First-principles data

r2SCAN meta-GGA gives NdCdTl (space group P63/mmc) a net magnetic moment excluding 4f moments of 0.28 μB per formula unit, a magnetic polarization J with 4f moments omitted of 0.041 T and a percentage spin polarisation at E$_{F}$ without 4f moments of -30. r²SCAN+U gives BaHoFe4O7 (space group P1) a net magnetic moment excluding 4f moments of 1 μB per formula unit and a magnetic polarization J with 4f moments omitted of 0.065 T. r²SCAN+U predicts that DyFe₃B₄O₁₂ (space group No. 152) has a net magnetic moment excluding 4f moments of 0.00 μB per formula unit.